First-principles data

With DFT-HSE06, we obtain for trigonal Cl₃K₂Na [P3̄m1, trigonal] a calculated energy gap of 6.43 eV.
With RPBE, we obtain for orthorhombic GeNiTi(210) surface [Pnma, orthorhombic] (slab: large) a RPBE adsorption energy of H of -0.72 eV.
Calculations on tetragonal NiPt₈(100) surface [I4/mmm, tetragonal] (12.3 Å thick layer) with DFT-r2SCAN yield a D(E) averaged from about 0.2 eV below to about 0.2 eV above EF of 1.324 states/eV per atom, a spin polarization around the Fermi energy of -21.41 % and a largest local magnetic moment (spin contribution) of 1.188 μB.
Calculations on Cu2HgSiS2Se2 [Fmm2] with DFT-r2SCAN yield a ρ of 5.756 g/cm3, an average nearest-neighbor distance of 2.282 Å, a lattice parameter a of 7.919 Å, a lattice parameter b of 7.961 Å, a c-axis lattice parameter of 10.57 Å and an average Si-site bond length (4 nearest neighbors) of 2.225 Å.
Calculations on rhombohedral GaInN₄Sc₂ [R3m, rhombohedral] with PET-OMat-S (machine-learned potential) yield a cell volume per atom of 11.5 Å³ per atom.
Calculations on tetragonal ScZnZr₂ [P4mm, tetragonal] with DFT-r2SCAN yield an optical absorption per unit volume of a small spherical particle in water between 400 and 700 nm of 16 μm²/μm³ and an optical absorption per unit volume of a small spherical particle in water between 700 and 1350 nm of 5.3 μm²/μm³.
With r²SCAN + SOC, we obtain for orthorhombic hafnium oxyphosphate [Cmce, orthorhombic] a magnitude of the valence-band spin splitting of 0.00 meV, a valence-band spin-splitting strength αv of 0.00 eV Å, a CB spin splitting of 0.00 meV and a coefficient α of the linear-in-k spin splitting in the conduction band of 0.00 eV Å.
With DFT-r2SCAN, we obtain for tetragonal Ag₂AuMg₃Sc₂ [P4̄m2, tetragonal] an ε″ (interband, 0.5 eV) of 95, an ε″ (interband, 0.75 eV) of 51, an ε″ (interband, 1 eV) of 25, an ε″ (interband, 1.25 eV) of 18, an ε″ (interband, 1.5 eV) of 11 and an ε″ (interband, 2 eV) of 11.
Calculations on rhombohedral CTh₂ [R3̄m, rhombohedral] with r²SCAN+D4 yield a ρ of 10.67 g/cm3 and a total DOS at the Fermi energy of 0.75 per eV per atom.
Calculations on orthorhombic CuO₄PtZn [Imma, orthorhombic] with DFT-r2SCAN yield a conduction-band density-of-states effective mass of 1.4 m0, a 300 K effective density of conduction-band states NC of 4.2e+19 cm^-3, a spacing of the two lowest conduction bands in the spin channel of the CBM of 0.02 eV, a hole effective mass of 5.3 m0, an effective hole mass for density of states calculations of 6.3 m0 and a NV (300 K) of 4e+20 cm^-3.
Calculations on hexagonal AgBiPb [P6₃mc, hexagonal] with DFT-HSE06 (remark: without LO-TO splitting) yield an ω_max(Γ) of 106 cm⁻¹.
Calculations on tetragonal ordered Mg₀.₅Cd₀.₅S [I4̄2d, tetragonal] with DFT-r2SCAN (remark: signs depend on the cell's orientation) yield an electronic contribution to the Pockels coefficient r63 of -1.31 pm/V and an electronic contribution to the Pockels coefficient r41 of -1.31 pm/V.
Calculations on AgCu2GaTe4 [I-42m] with SevenNet-0 (machine-learned potential) (remark: without LO-TO splitting) yield an ω_max(Γ) of 181 cm⁻¹.
Calculations on orthorhombic caesium nitrite [Imm2, orthorhombic] with mBJ (remark: doubtful) yield an electron band mass of 5.73 m0.
With DFT-r2SCAN, we obtain for La2ScIn [P4/mmm] a formation energy from the elements of -0.32 eV/atom.
Calculations on tetragonal Au₈CaGa₄ [I4/mmm, tetragonal] with DFT-r2SCAN yield a dNN(Au–Ga) of 2.69 Å and a dNN(Ca–Au) of 2.99 Å.
Calculations on tetragonal ErMn₂Si₂ [I4/mmm, tetragonal] with DFT-r2SCAN yield a CIELAB lightness of 74, a CIE a* of 3, a color parameter b* of 0.00 and a colour coordinate C* (CIELAB) of 3.
Calculations on the Au(Cu) defect (site 1 of 2) in kesterite copper zinc tin selenide (1 in every 10 substituted) with DFT-r2SCAN yield a lattice parameter a of 5.720 Å, a c-axis lattice parameter of 11.43 Å, a ⟨dNN⟩ (dopant site, 4-fold coordination) of 2.587 Å and a change in cell volume per atom of 1.192 %.
Calculations on tetragonal Al₅Fe₂Ti [I4/mmm, tetragonal] with r²SCAN + SOC yield a spin magnetization of 0.46 T.
With DFT-HSE06, we obtain for tetragonal Bi₂MgSn [I4̄2d, tetragonal] (remark: doubtful: it includes the strain energy of another functional's geometry) a formation energy from the elements of -0.06 eV/atom.
With HSE06 + SOC, we obtain for electron carriers in rhombohedral HfO₆Sr₄ [R3̄c, rhombohedral] a 900 K Seebeck coefficient when doped to 1e+18 carriers per cubic centimeter of -774 uV/K, a 900 K Seebeck coefficient when doped to 1e+19 carriers per cubic centimeter of -576 uV/K, a 900 K Seebeck coefficient when doped to 1e+20 carriers per cubic centimeter of -377 uV/K and a 900 K Seebeck coefficient when doped to 1e+21 carriers per cubic centimeter of -172 uV/K.
With r²SCAN + SOC, we obtain for MnGe2Br6 [C2/m] a MCA energy of 0.045 meV per magnetic atom.
With r²SCAN+U, we obtain for BaEr2CoO5 [Immm] a largest sphere-integrated spin magnetic moment (4f moments omitted) of 2.44 μB.
With r²SCAN+rVV10 with HSE06 band edges, we obtain for vanadium incorporated on the Dy sublattice in monoclinic Cs₃DyS₆Tb₂ [C2/m, monoclinic] an E_ZPL (hole capture, initial charge -1) of 1.97 eV, a relaxation energy for hole capture in charge state -1 of 0.50 eV, a mean phonon energy ħω for hole capture at q = -1 of 29 meV, a lower bound on the electron–phonon coupling strength (Huang–Rhys S) for hole capture at defect charge -1 of 17.2, a classical NMP hole-capture barrier (initial charge state -1) of 1.10 eV and a free-to-bound emission peak (radiative hole capture, initial q = -1) of 1.47 eV.
With r²SCAN+rVV10, we obtain for amorphous Si88Al12 oxynitride with 74% N (remark: a learned potential made the glass) a mass density of 2.941 g/cm3, a Young's modulus of 205.309 GPa, a mean number of nearest neighbours around a cation of 4.045, an average bond length of 1.738 Å and a ΔEf of -1.526 eV/atom.
Calculations on Mg3InGa4 [Pmma] with DFT-r2SCAN yield a cell volume per atom of 19.4 Å³ per atom.
With DFT-r2SCAN, we obtain for orthorhombic CGe₂Ta₄ [Pbam, orthorhombic] an optical absorption per unit volume of a small spherical particle in water between 400 and 700 nm of 12 μm²/μm³ and an optical absorption per unit volume of a small spherical particle in water between 700 and 1350 nm of 4.9 μm²/μm³.
Calculations on monoclinic Co₃In₂O₈ [C2/m, monoclinic] (j: 1.1, double counting: fixed, bands: r2scan, kelvin: 600) with r²SCAN+DMFT at 600 K with J = 1.1 eV and a fixed double counting yield a share of the density of states projected onto magnetic ions at the poorer gap edge in dynamical mean-field theory (0 if there is no gap or a wide band sets it) of 0.00 %.
With DFT-r2SCAN, we obtain for CeScSi-type GeTbTi (remark: 4f moments left out) a volume scaling exponent of the magnetic moment of 0.40 and a bulk modulus −V(∂P/∂V) of 90.3 GPa.
Calculations on tetragonal Fe₂Pd₉Te [P4/mmm, tetragonal] with DFT-r2SCAN yield a DOS at EF with SOC of 0.69 per eV per atom.
With DFT-r2SCAN, we obtain for tetragonal GaSi₃W₂ [P4mm, tetragonal] a number of electrons in occupied 3p states per Si atom of 2.7 and a Si 3p-band center vs. EF (occupied states) of -4.36 eV.
With DFT-r2SCAN, we obtain for hexagonal GaGe₂Mg₆(101̄2) surface [P6̄2m, hexagonal] (remark: perhaps lowered by a distortion) a γ_surf of 0.86 J/m2.